Simulation summary

## rhombohedral AlB₆N₄P₃ (R3m), +1.5% biaxial strain in the (0001) plane
MACE-MPA-0 (machine-learned potential) results
lowest Γ-point phonon frequency excluding acoustic modes (imaginary reported as negative): 85.33 cm-1

## CdHgTe2 (P-4m2), at 8 GPa
DFT-PBEsol results
lowest Γ-point phonon frequency excluding acoustic modes (imaginary reported as negative): -26.77 cm-1

## orthorhombic MgYNO (Pmc2₁)
r2SCAN+D3(BJ)-ATM results
lowest Γ-point phonon frequency excluding acoustic modes (imaginary reported as negative): 112.2 cm-1
average electronic part of the relative permittivity: 4.574
polarization-averaged long-wavelength refractive index: 2.139

## Hg4SnGe3S4 (P3m1)
PET-OMAD-S (machine-learned potential) results
remark: doubtful: it relaxed to a cell whose proportions differ from the given one's by over 8%
lowest Γ-point phonon frequency excluding acoustic modes (imaginary reported as negative): 32.25 cm-1

## trigonal Al₃Ga₃N₅As (P3m1)
SevenNet-0 (machine-learned potential) results
lowest Γ-point phonon frequency excluding acoustic modes (imaginary reported as negative): 36.59 cm-1

## rhombohedral tungsten ruthenium germanide WRu₃Ge₄ (R3)
DFT-HSE06 results
lowest Γ-point phonon frequency excluding acoustic modes (imaginary reported as negative): 98.93 cm-1

## PtGaAgZn (P4mm)
PET-MAD-S 1.6 (machine-learned potential) results
lowest Γ-point phonon frequency excluding acoustic modes (imaginary reported as negative): 52.82 cm-1

## orthorhombic intermetallic SrYGa₂ (Amm2)
DFT-PBEsol results
lowest Γ-point phonon frequency excluding acoustic modes (imaginary reported as negative): 96.15 cm-1
λe-ph: 0.320
electronic mean free path ℓ at 300 K: 4.731 nm